* O-Zr glass (33.3 at.% Zr, balance O), Co_i, mean over sites: HSE06 (remark: this method failed its lab check; a learned potential made the glass) (+/0) thermodynamic transition level above the valence band edge 4.26 eV, (+/0) thermodynamic transition level below the conduction band edge 0.95 eV
* molybdenite (molybdenum disulphide) (No. 194), Au_i: DD-RSH-CAM (+/0) thermodynamic transition level above the valence band edge 1.25 eV, (+/0) thermodynamic transition level below the conduction band edge 0.22 eV, (0/−) thermodynamic transition level above the valence band edge 1.30 eV, (0/−) thermodynamic transition level below the conduction band edge 0.17 eV
* AsS (arsenic monosulfide) (No. 60), N_S, site 8d at 0.11 0.39 0.54: HSE06 (0/−) thermodynamic transition level above the valence band edge 0.06 eV, (0/−) thermodynamic transition level below the conduction band edge 1.15 eV
* BaAl4O7 (Pmn21), Si on Al's site, site 4b at 0.12 0.68 0.48: HSE06 (+/−) thermodynamic transition level above the valence band edge 5.69 eV, (+/−) thermodynamic transition level below the conduction band edge 0.37 eV
* Ca2Sb2O7 (Imma), interstitial Sb: DD-RSH-CAM (remark: further charges may be stable) (5+/3+) thermodynamic transition level above the valence band edge 2.24 eV, (5+/3+) thermodynamic transition level below the conduction band edge 3.20 eV, (3+/2+) thermodynamic transition level above the valence band edge 4.33 eV, (3+/2+) thermodynamic transition level below the conduction band edge 1.11 eV, (2+/+) thermodynamic transition level above the valence band edge 5.31 eV
* Mg2SrSb2 (No. 164), Li_Sr: r²SCAN+rVV10 with HSE06 band edges (0/−) thermodynamic transition level above the valence band edge 0.04 eV, (0/−) thermodynamic transition level below the conduction band edge 1.47 eV
* In2S3 (indium(III) sulfide) (No. 167), V_In: r²SCAN with HSE06 band edges (3+/2+) thermodynamic transition level above the valence band edge 0.67 eV, (3+/2+) thermodynamic transition level below the conduction band edge 0.73 eV, (2+/+) thermodynamic transition level above the valence band edge 0.74 eV, (2+/+) thermodynamic transition level below the conduction band edge 0.65 eV, (+/−) thermodynamic transition level above the valence band edge 1.28 eV, (+/−) thermodynamic transition level below the conduction band edge 0.11 eV
* HfSnS3 (Pnma), interstitial Hf: r²SCAN+rVV10 with HSE06 band edges (remark: further charges may be stable) (4+/3+) thermodynamic transition level above the valence band edge 0.82 eV, (4+/3+) thermodynamic transition level below the conduction band edge 0.84 eV, (3+/2+) thermodynamic transition level above the valence band edge 1.08 eV, (3+/2+) thermodynamic transition level below the conduction band edge 0.59 eV, (2+/+) thermodynamic transition level above the valence band edge 1.37 eV, (2+/+) thermodynamic transition level below the conduction band edge 0.30 eV
* CuKS (No. 62), P_S: r²SCAN+rVV10 with HSE06 band edges (0/−) thermodynamic transition level above the valence band edge 1.67 eV, (0/−) thermodynamic transition level below the conduction band edge 1.27 eV
* wurtzite beryllium selenide (No. 186), Li_i: r²SCAN with HSE06 band edges (+/0) thermodynamic transition level above the valence band edge 4.03 eV, (+/0) thermodynamic transition level below the conduction band edge 0.10 eV
* orthorhombic beryllium silicon nitride, N_i: HSE06 (3+/2+) thermodynamic transition level above the valence band edge 0.05 eV, (3+/2+) thermodynamic transition level below the conduction band edge 6.46 eV, (2+/+) thermodynamic transition level above the valence band edge 0.59 eV, (2+/+) thermodynamic transition level below the conduction band edge 5.91 eV, (+/0) thermodynamic transition level above the valence band edge 2.21 eV, (+/0) thermodynamic transition level below the conduction band edge 4.29 eV
* CdS (cadmium sulphide) (No. 186), S_Cd, site 2b at 1/3 2/3 0.17: r²SCAN+rVV10 with HSE06 band edges (−/2−) thermodynamic transition level above the valence band edge 1.85 eV, (−/2−) thermodynamic transition level below the conduction band edge 0.32 eV
* WLu2O6 (No. 19), O_i: r²SCAN with HSE06 band edges (2+/+) thermodynamic transition level above the valence band edge 1.24 eV, (2+/+) thermodynamic transition level below the conduction band edge 3.72 eV, (+/0) thermodynamic transition level above the valence band edge 1.54 eV, (+/0) thermodynamic transition level below the conduction band edge 3.43 eV, (0/2−) thermodynamic transition level above the valence band edge 2.64 eV, (0/2−) thermodynamic transition level below the conduction band edge 2.32 eV
* Mg3As2 (Ia-3), As vacancy, site 8a at 0 0 0: HSE06 (3+/2+) thermodynamic transition level above the valence band edge 0.45 eV, (3+/2+) thermodynamic transition level below the conduction band edge 1.60 eV, (2+/+) thermodynamic transition level above the valence band edge 0.51 eV, (2+/+) thermodynamic transition level below the conduction band edge 1.54 eV, (+/0) thermodynamic transition level above the valence band edge 1.84 eV, (+/0) thermodynamic transition level below the conduction band edge 0.21 eV
* diamond (carbon), Mn_i: HSE06 (+/0) thermodynamic transition level above the valence band edge 1.87 eV, (+/0) thermodynamic transition level below the conduction band edge 3.43 eV, (0/−) thermodynamic transition level above the valence band edge 3.43 eV, (0/−) thermodynamic transition level below the conduction band edge 1.87 eV
* C9H21P (No. 2), N_C, site 2i at 0.22 0.33 0.44: DD-RSH-CAM (+/0) thermodynamic transition level above the valence band edge 3.68 eV, (+/0) thermodynamic transition level below the conduction band edge 3.93 eV, (0/−) thermodynamic transition level above the valence band edge 4.23 eV, (0/−) thermodynamic transition level below the conduction band edge 3.38 eV
* PdCuSbS3 (No. 19), Pd_Sb: HSE06 (0/−) thermodynamic transition level above the valence band edge 0.30 eV, (0/−) thermodynamic transition level below the conduction band edge 1.04 eV
* CaSe2O5 (Pbca), O vacancy, site 8c at 0.24 0.13 0.77: r²SCAN with HSE06 band edges (remark: further charges may be stable) (2+/+) thermodynamic transition level above the valence band edge 1.25 eV, (2+/+) thermodynamic transition level below the conduction band edge 3.65 eV, (+/0) thermodynamic transition level above the valence band edge 1.50 eV, (+/0) thermodynamic transition level below the conduction band edge 3.40 eV
* C12H16CaK2N12O16 (No. 12), N_O, site 8j at 0.2 0.15 0.68: HSE06 (+/0) thermodynamic transition level above the valence band edge 2.03 eV, (+/0) thermodynamic transition level below the conduction band edge 4.17 eV, (0/−) thermodynamic transition level above the valence band edge 2.34 eV, (0/−) thermodynamic transition level below the conduction band edge 3.86 eV
* β-Cs2I4O11, V_O, site 4e at 0.4 0.03 0.61: DD-RSH-CAM (2+/0) thermodynamic transition level above the valence band edge 2.79 eV, (2+/0) thermodynamic transition level below the conduction band edge 3.08 eV
* BiScB2O6 (No. 148), N_O: HSE06 (0/−) thermodynamic transition level above the valence band edge 1.56 eV, (0/−) thermodynamic transition level below the conduction band edge 3.57 eV
* CuTiPSe5 (P-1), Nb on Ti's site, site 2i at 0.23 0.5 0.5: r²SCAN+rVV10 with HSE06 band edges (+/0) thermodynamic transition level above the valence band edge 0.14 eV, (+/0) thermodynamic transition level below the conduction band edge 0.79 eV
* TmNa2RbF6 (No. 146), O_F, site 9b at 0.01 0.34 0.13: HSE06 (remark: 4f levels left out) (2+/+) thermodynamic transition level above the valence band edge 0.93 eV, (2+/+) thermodynamic transition level below the conduction band edge 7.60 eV, (+/0) thermodynamic transition level above the valence band edge 1.81 eV, (+/0) thermodynamic transition level below the conduction band edge 6.71 eV, (0/−) thermodynamic transition level above the valence band edge 4.89 eV, (0/−) thermodynamic transition level below the conduction band edge 3.63 eV
* Bi6TeO12 (No. 148), C_O, site 18f at 0.04 0.17 0.88: HSE06 (remark: further charges may be stable) (2+/2−) thermodynamic transition level above the valence band edge 2.07 eV, (2+/2−) thermodynamic transition level below the conduction band edge 1.46 eV
* YB3O6 (yttrium metaborate) (No. 72), Mg_Y: HSE06 (remark: further charges may be stable) (0/−) thermodynamic transition level above the valence band edge 0.63 eV, (0/−) thermodynamic transition level below the conduction band edge 6.30 eV
* K2Ca6Si4O15 (P2/c), interstitial O: HSE06 (remark: further charges may be stable) (2+/0) thermodynamic transition level above the valence band edge 0.83 eV, (2+/0) thermodynamic transition level below the conduction band edge 5.83 eV, (0/2−) thermodynamic transition level above the valence band edge 2.80 eV, (0/2−) thermodynamic transition level below the conduction band edge 3.85 eV
* InP (indium phosphide), Zn_In: HSE06 (0/−) thermodynamic transition level above the valence band edge 0.04 eV, (0/−) thermodynamic transition level below the conduction band edge 1.37 eV [lab value: InP (F-43m): defect level above the valence band = 43 meV (for Zn, shallow acceptor binding energy)]
* beta-silicon nitride, (V_Si + C_Si) complex: PBE0 (remark: C_Si–v_Si(+2) can rearrange into a lower defect; the host may rearrange around C_Si–v_Si(+2); C_Si–v_Si(+1) can rearrange into a lower defect; the host may rearrange around C_Si–v_Si(+1); C_Si–v_Si can rearrange into a lower defect) (2+/+) thermodynamic transition level above the valence band edge 0.50 eV
* ordered Hf0.5Zr0.5O2 (No. 7), (H_i + Al_Zr) complex, an ordered alloy: PBE0 (+/0) thermodynamic transition level above the valence band edge 0.87 eV, (0/2−) thermodynamic transition level above the valence band edge 4.81 eV
* Ga2Y4O9 (No. 14), V_O, site 4e at 0.32 0.73 0.39: r²SCAN with HSE06 band edges (remark: further charges may be stable) (2+/0) thermodynamic transition level above the valence band edge 2.90 eV, (2+/0) thermodynamic transition level below the conduction band edge 2.44 eV
* AlCuTeSe (No. 9), V_Cu: DD-RSH-CAM (0/−) thermodynamic transition level above the valence band edge 0.07 eV, (0/−) thermodynamic transition level below the conduction band edge 2.65 eV
* DyPS₄ (I4₁/acd), Ni dopant on a Dy site, at (0, 0.25, 0.38), Wyckoff 8a: HSE06 (remark: 4f levels left out) (0/−) thermodynamic transition level above the valence band edge 0.79 eV, (0/−) thermodynamic transition level below the conduction band edge 2.42 eV, (−/2−) thermodynamic transition level above the valence band edge 2.28 eV, (−/2−) thermodynamic transition level below the conduction band edge 0.93 eV